DFT results

In2GaO4 [Fd-3m] was studied in r2SCAN+rVV10, where its magnetic moment equals 0.00 μB per formula unit.
Within v2-sregTM, TiW2TaCo8 [P3m1] (remark: another spin order may be lower) is found to have a magnetic moment of 9.13 μB per formula unit.
Within r2SCAN, MnFeCo2 [P2/m] (remark: another spin order may be lower) is found to have a magnetic moment of 9.81 μB per formula unit.
Within PBE+U, ferric fluoride (FeF3) [Fd-3m] is found to have a magnetic moment of 0.00 μB per formula unit.
MgTi3N4 [I4/mmm] was studied in r2SCAN+rVV10, where its magnetic moment equals 0.00 μB per formula unit.
disilver tungstate (Ag2WO4) [Pnnm] was studied in HSE06, where its magnetic moment equals 0.00 μB per formula unit.
WCl4 [C2/m] was studied in rev-vdW-DF2, where its magnetic moment equals 0.00 μB per formula unit.
Within r2SCAN, Cu2SiS3 [Imm2] is found to have a magnetic moment of 0.00 μB per formula unit.
Ba2CuMoSe6 [I4/m] was studied in r2SCAN+rVV10 (remark: another spin order may be lower), where its magnetic moment equals 1.52 μB per formula unit.
Na3B5O8S [P21/c] was studied in r2SCAN, where its magnetic moment equals 0.00 μB per formula unit.
KBaAu2Sb2 [P-3m1] was studied in r2SCAN+rVV10, where its magnetic moment equals 0.00 μB per formula unit.
Within r2SCAN+rVV10, KBaCd3Bi4 [Cmc21] is found to have a magnetic moment of 0.00 μB per formula unit.
Within r2SCAN+rVV10, Tl2Re3Se6 [C2/c] is found to have a magnetic moment of 0.00 μB per formula unit.
Ag2Sb2MnSe6 [C2/m] was studied in PBEsol (remark: another spin order may be lower), where its magnetic moment equals 3.39 μB per formula unit.
Cd2GeSiP4 [I-4] was studied in HSE06+D3, where its magnetic moment equals 0.00 μB per formula unit.
La3Co2N6 [I4/mmm] was studied in SOGGA (remark: another spin order may be lower), where its magnetic moment equals 2.21 μB per formula unit.
Within r2SCAN, aluminium trifluoride (AlF3) [P42/m] is found to have a magnetic moment of 0.00 μB per formula unit.
Within r2SCAN, YPtSn [P-62m] is found to have a magnetic moment of 0.00 μB per formula unit.
Within r2SCAN, Al5Si18C20PN4 [Pm] is found to have a magnetic moment of 0.00 μB per formula unit.
Within r2SCAN, trilithium niobate (Li3NbO4) [P4122] is found to have a magnetic moment of 0.00 μB per formula unit.
CsCl-type MgDy was studied in PBEsol (remark: other calculations of this phase find no net moment), where its magnetic moment equals 4.84 μB per formula unit.
Within r2SCAN, Ta3Ru5B2 [P4/mbm] is found to have a magnetic moment of 0.00 μB per formula unit.
Within MS-B86bl, Fe6Al2B [P-62m] is found to have a magnetic moment of 13.33 μB per formula unit.
Sc2Co3In [P63/mmc] was studied in SOGGA (remark: doubtful), where its magnetic moment equals 2.00 μB per formula unit.
Pd2CuIn [I4/mmm] was studied in r2SCAN, where its magnetic moment equals 0.00 μB per formula unit.
MgTiOsIr [F-43m] was studied in r2SCAN, where its magnetic moment equals 0.00 μB per formula unit.
Li2NiSnO4 [P2/m] was studied in r2SCAN+U, where its magnetic moment equals 0.00 μB per formula unit.
KLaGeS4 [P21] was studied in r2SCAN, where its magnetic moment equals 0.00 μB per formula unit.
Within r2SCAN, NaCaBO3 [P-62m] is found to have a magnetic moment of 0.00 μB per formula unit.
Sr3NiO4 [Pm-3m] was studied in r2SCAN (remark: not the ground state), where its magnetic moment equals 2.0 μB per formula unit.
calcite-type vanadium(III) borate [R-3c] was studied in r2SCAN, where its magnetic moment equals 2.0 μB per formula unit.
CrNi6Si [P4/mmm] was studied in r2SCAN (remark: other calculations of this phase find no net moment), where its magnetic moment equals 2.49 μB per formula unit.